Simulation summary

KNa2BN2 (space group I4/mmm, No. 139), p-type carriers / HSE06 + spin-orbit coupling / S (900 K, doping 1e+18 cm⁻³) 851 μV K⁻¹ / S (900 K, doping 1e+19 cm⁻³) 653 μV K⁻¹ / S (900 K, doping 1e+20 cm⁻³) 454 μV K⁻¹ / S (900 K, doping 1e+21 cm⁻³) 256 μV K⁻¹
La2Rh12Si7 (space group P-6) / r2SCAN / bare plasma frequency ωpl 2.22 eV / vF,rms 3.01 ×10⁵ m/s / resistivity–mean free path product (ρλ) 34.1 ×10⁻¹⁶ Ω m² / minimum plasma frequency 1.68 eV / highest plasma frequency ωp in any direction 3.01 eV / ρ0λ along the best axis 20.4 ×10⁻¹⁶ Ω m²
ZnGa3GeP5 (space group C222_1, No. 20) / r2SCAN / shear modulus G 57 GPa / E-modulus 140 GPa
Cr3SnC (space group Cmcm, No. 63) / r2SCAN / ΔHf 0.1 eV/atom
Ce3BiO4Cl4 (space group Pmm2, No. 25) / r²SCAN+U / effective mass of electrons 2.90 m_0
RbAgPu2Cl8 (space group P2/m, No. 10) / r²SCAN+rVV10 / effective mass of electrons 47.00 m_0
EuCuTeO6 (space group P-31c, No. 163), for T = 300 K / r2SCAN / frequency at 50% cumulative lattice thermal conductivity 68 cm^-1 / frequency at 90% cumulative lattice thermal conductivity 185 cm^-1
Y3ScPd4 (space group Pmmm, No. 47) / r2SCAN / C_abs/V of a small sphere in water (400–700 nm) 33 μm²/μm³ / C_abs/V of a small sphere in water (700–1350 nm) 7.4 μm²/μm³